Calculated properties

Crystal; Space group; Theory; Remark; Mixing enthalpy with respect to P3̄m1 PtPd₂ and P3̄m1 PtAu₂ [meV/atom]
Au₃PdPt₂; P3̄m1; DFT (r2SCAN); doubtful; -31.32